When In2SnTe (I-42d) is calculated with HSE06+D3, the unit cell volume (16 atoms) is 554.4 Å³.
We ran PET-OMat-S (machine-learned potential) on NiMn2Cr (Fm-3m, #225) and found that its unit cell volume is 197.1 Å³ and its number of formula units Z is 4.
When Y2Pd2Cu3 (C2/m) is calculated with PET-MAD-S 1.6 (machine-learned potential), the unit cell volume is 245.4 Å³ and the number of atoms in the cell is 14.
When La2O (P4/mmm, #123) is calculated with LDA, the unit cell volume is 66.34 Å³ and the number of formula units Z is 1.
We ran r²SCAN on K3LiO2 (Pn-3m) and found that its unit cell volume is 230.5 Å³, its number of atoms in the cell is 12 and its volume per atom is 19.21 Å³.
When PdNi3Ag2Sn2 (Pm) is calculated with SevenNet-0 (machine-learned potential), the unit cell volume (8 atoms) is 124.6 Å³.
We ran r²SCAN on Cd3Mg2S2Te3 (I-4m2, #119) and found that its unit cell volume is 608.0 Å³ and its number of formula units Z is 2.
When PbSnNb (Cc, #9) is calculated with PET-MAD-S 1.6 (machine-learned potential), the unit cell volume is 561.9 Å³ and the number of atoms in the cell is 24.
When TaWN2 (P3m1) is calculated with PBEsol, the unit cell volume is 97.58 Å³, the number of formula units Z is 2 and the volume per atom is 12.20 Å³.
When Pd2HfP2 (P-3m1, #164) is calculated with PET-OMat-S (machine-learned potential), the unit cell volume (5 atoms) is 82.71 Å³.
When Pb3BeS4 (P-43m, #215) is calculated with TPSS, the unit cell volume (Z = 1) is 234.3 Å³ and the volume per atom is 29.28 Å³.
When Ni3Pb2S2 (R-3m) is calculated with PBEsol, the unit cell volume (hexagonal axes, Z = 3) is 359.9 Å³ and the volume per atom is 17.14 Å³.